Compound; Symmetry; Theory; Remark; Net magnetic moment [μB per formula unit]
CrS2; I-42d; LDA; -; 2.00
IrPt2B2; R3m; r²SCAN; -; 0.00
ZrPrCl7; P21/c; r²SCAN+rVV10; 4f moments left out; 0.00
CaGa2Si2; P-3m1; r²SCAN; -; 0.00
IrCoV2Si2; Pm; r²SCAN; -; 0.00
NaPt3AlGe; Imm2; r²SCAN; -; 0.00
Mg2Si; Pnma; r²SCAN; -; 0.00
V16Mg3PbO36; I4; r²SCAN+U; -; 0.00
GaCsS2; Fddd; PBE; -; 0.00
SrCoGe2; Cmcm; r²SCAN; -; 0.00
FeCaTlBr5; C2/c; r²SCAN+U+rVV10; -; 0.00
B2 NiMn; Pm-3m; PBE; -; 4.37
FeMnMo6V2; R3m; r²SCAN; -; 2.46
LiGe2N3; Cmc21; r²SCAN; -; 0.00
PdMn3P4; P21/m; r²SCAN; -; 0.00
SbVTe4; P-6m2; r²SCAN+rVV10; another spin order may be lower; 1.06
Cr3CaRb3CsBr6Cl6; P1; r²SCAN+rVV10; the magnetic order is undecided; 4.0
RuLuSr2O6; P4/mmm; optB86b-vdW+SOC; not the ground state; 2.46
VFeO4-I; -; r²SCAN+U+rVV10; -; 0.00
MgWN2; P63/mmc; PBE; -; 0.00
Cu4SO4Se; P-1; r²SCAN+rVV10; -; 0.00
ZnPtSr2; R3m; rev-vdW-DF2; -; 0.00
beta-ZnNi; Pm-3m; r²SCAN; -; 0.2
ZnCuO2; P-4m2; LAK; -; 1.00
YMnPdGe2; I-4m2; PBEsol; another spin order may be lower; 3.48
ZnCoMn2F8; P2/m; HSEsol; another spin order may be lower; 13.00
NaGeBr3; Cc; r²SCAN+rVV10; -; 0.00
SnCo2Ti2Sb; P-4m2; r²SCAN; -; 0.00
Fe2Cs4S5; P-1; r²SCAN+rVV10; -; 0.00
Cu2Zn3P4O16; P1; r²SCAN+U; the magnetic order is undecided; 0.00
MnBiBa2Te5; Cmc21; r²SCAN+rVV10; -; 4.00
MnF4; Fdd2; r²SCAN+rVV10; -; 3.0